Simulation summary

| compound | symmetry | method | minimum optical phonon frequency ω_min at the Γ point (imaginary modes negative) [cm-1] |
|---|---|---|---|
| YSc6AlN8 | Cmmm | PET-MAD-S 1.6 (machine-learned potential) | 122.3 |